Be2MgSe3 (space group Cc, no. 9)
functional: DFT-r2SCAN
incompressibility: 67 GPa

Ba(PF6)2 (barium hexafluorophosphate) (space group P-4m2, no. 115)
functional: GW (G₀W₀@r²SCAN)
calculated min. direct gap: 13.36 eV
QP renormalization factor Z_VBM: 0.84
Z_CBM: 0.90
calculated band gap including spin-orbit coupling: 13.35 eV
calculated direct band gap with SOC: 13.35 eV

CoNiRuW (space group Pmmm, no. 47)
functional: DFT-PBEsol
mean atomic volume: 12.3 Å³ per atom

In8Mg2Pt (space group P4/mmm, no. 123)
functional: DFT-r2SCAN
calculated Eg: 0.00 eV

Ag2SSe3Y2 (space group Cm, no. 8)
functional: DFT-r2SCAN
remark: signs depend on the cell's orientation
e31 coefficient: 0.37 C/m²
e32 coefficient: -0.41 C/m²
e33 coefficient: -0.04 C/m²
e35 coefficient: -0.01 C/m²

ordered Hf2Sn0.5Ge0.5 (space group P4/mcc, no. 124)
functional: DFT-HSE06
mean density of states in a window of roughly ±0.4 eV centred on EF: 0.327 states/eV per atom

cubic HfO2 (space group Fm-3m)
functional: DFT-r2SCAN
mean LO phonon frequency ωLO: 79 meV

H4N2TeZn (space group P21, no. 4)
functional: r²SCAN+rVV10
EFG tensor eigenvalue Vzz for Zn: -1.27 ×10²¹ V/m²
EFG asymmetry (Zn): 0.30
absolute value of the nuclear quadrupole coupling constant of zinc: 3.76 MHz
frequency of the uppermost Zn NQR line: 1.11 MHz
EFG tensor eigenvalue Vzz for Te: -13.1 ×10²¹ V/m²
EFG asymmetry (Te): 0.13

layered perovskite distrontium ruthenate, As_O defect (next to 1 Ru), 1 in 20
functional: DFT-r2SCAN
mean density of states in a window of roughly ±0.4 eV centred on EF: 0.586 states/eV per atom

MnSn (space group P6/mmm)
functional: DFT-r2SCAN
shear modulus of elasticity: 48 GPa
Young modulus: 116 GPa

CaF9K3Ni2 (space group P-3m1, no. 164)
functional: r²SCAN+U
critical temperature for antiferromagnetic order: 42 K
mean-field estimate of the ordering temperature: 119 K
θCW: -123 K
magnon band width: 30 meV
speed of the fastest magnons: 11 km/s

ordered TaTe1.5S0.5 (space group P-6m2, no. 187)
functional: DFT-HSE06
largest sphere-integrated Ta moment magnitude: 0.41 Bohr magnetons